First-principles data

HSE06 gives C₁₈H₁₄F₂N₂Si [No. 2] a calculated least direct gap of 3.01 eV and a calculated band gap with spin-orbit coupling of 2.94 eV. vdW-DF2 predicts that Ga₂CuPt₄La [No. 166] has a calculated band gap of 0.00 eV. r2SCAN gives Pt₂RhGe₄ [No. 12] a colour CIELAB (L*) of 78, a colour CIELAB (a*) of 0.00, a colour CIELAB (b*) of 6 and a colour CIELAB (C*) of 6. r2SCAN gives a thin film exposing the (112̄0) face of CuMgAs (ca. 8 Å thick, in the ordered crystal's own setting) an electron affinity of 4.03 eV. HSE06 predicts that W on Nb's site in Li2TaNbO6 [R3] (remark: further charges may be stable) has an emission width at 300 K (hole capture at charge 0) of 0.71 eV. r²SCAN+rVV10 gives La6As2Te3Se [C2/m] a states at the Fermi level per eV per atom of its element (La 5d) of 0.63, a states at the Fermi level per eV per atom of its element (La 4f) of 0.11, a states at the Fermi level per eV per atom of its element (As 4s) of 0.002, a states at the Fermi level per eV per atom of its element (As 4p) of 0.057, a states at the Fermi level per eV per atom of its element (Te 5s) of 0.002 and a states at the Fermi level per eV per atom of its element (Te 5p) of 0.064. r2SCAN gives Au₅K₅Rb₂O₂ [No. 71] a field gradient Vzz (Rb) of -12.8 ×10²¹ V/m², a field gradient's asymmetry (Rb) of 0.01, a quadrupole coupling size (Rb) of 41.2 MHz, a highest NQR line (Rb) of 20.6 MHz, a field gradient Vzz (O) of 11.0 ×10²¹ V/m² and a field gradient's asymmetry (O) of 0.13. r2SCAN gives Pt₄RhSc₅ [No. 123] a states at the Fermi level of 0.49 per eV per atom. r²SCAN+rVV10 gives SnIn₂O₄ [No. 14] a volume of 16.1 Å³ per atom. r2SCAN gives Zr2Ga3 [Fdd2] a highest phonon frequency of 249 cm-1, a mean phonon frequency of 162 cm-1, a Debye temperature of the mean phonon frequency of 310 K, a widest phonon gap of 10 cm-1, a zero point energy of 30.1 meV/atom and an isochoric specific heat at 298 K of 0.302 J/(g K). r²SCAN+U gives LiMnCrTi₃P₆O₂₄ [No. 146] an energy above hull of 1 meV/atom and a density of 3.12 g/cm³. r²SCAN with HSE06 band edges gives the Sb_Sn defect in SnCuTb₃S₇ [No. 173] (optimal growth conditions for forming the defect) a formation energy with Fermi level at valence band top (charge +1) of -0.24 eV, a formation energy with Fermi level at valence band top (charge 0) of 1.02 eV and a formation energy with Fermi level at valence band top (charge -1) of 2.45 eV. HSE06+D3 gives HgCdTe2 [Pbam] a bulk modulus in HSE06 of 33 GPa, a shear modulus in HSE06 of 13 GPa, a Young's modulus in HSE06 of 34 GPa, a mean sound speed of 1.48 km/s and a shear modulus of the softest plane and direction of 7.9 GPa. r2SCAN gives Bi₂Pt₄Ti₃Sb₂ [No. 121] an energy above hull of 16 meV/atom, a cohesive energy of 4.96 eV/atom, a density of 10.83 g/cm³ and a formation energy with spin-orbit coupling of -0.705 eV/atom. r²SCAN with HSE06 band edges gives the Agᵢ defect in Ag₂CaO₄ [No. 88] (in equilibrium with the competing phases the host would decompose into) (remark: further charges may be stable) a formation energy with Fermi level in mid gap of 2.71 eV. r2SCAN gives the (01-1) surface of K2PbO2 [P-1] (ending in 2 K over K2PbO3) a tensile surface stress averaged over directions of 0.3 N/m. r2SCAN gives Sc2ZrNi4Ge2Si2 [Immm] an electrons per atom (filled shells, Ge 4s) of 1.4, a band centre from the Fermi level (filled shells, Ge 4s) of -9.11 eV, an electrons per atom (filled shells, Ge 4p) of 3.2, a band centre from the Fermi level (filled shells, Ge 4p) of -3.11 eV, an electrons per atom (filled shells, Si 3p) of 3.2 and a band centre from the Fermi level (filled shells, Si 3p) of -3.77 eV. r2SCAN predicts that SnZnSr [No. 194] has an interband ε2 (0.5 eV) of 3.2, an interband ε2 (0.75 eV) of 0.15, an interband ε2 (1 eV) of 0.59, an interband ε2 (1.25 eV) of 32, an interband ε2 (1.5 eV) of 21 and an interband ε2 (2 eV) of 29. r²SCAN+rVV10 gives Sn₃As₂ [No. 166] a formation energy of -0.06 eV per atom. r2SCAN predicts that the (111) surface of CaAu3Ga [Pa-3] (ending in 3 Au over 3 Ga) has a surface energy of 0.92 J/m². r²SCAN+rVV10 gives PtAg₅Cl₁₂ [No. 2] a Curie Weiss temperature of 70 K. r2SCAN gives NiPdPt4 [P4/mmm] a mean Bader charge (Ni) of 0.49 e, a mean Bader charge (Pd) of 0.14 e and a mean Bader charge (Pt) of -0.16 e. r²SCAN+rVV10 predicts that AuYTe₂ [No. 46] has a band centre from the valence band top (filled shells, Te 5p) of -2.50 eV. r2SCAN predicts that Mg₂CaAs₂ [No. 164] (evaluated at temperature T = 600 K) has a cubic forces at classical thermal displacements percent of harmonic of 26, a four phonon percent of heat carrying phonons scattering of 12 and a tunnelling percent of conductivity of 4.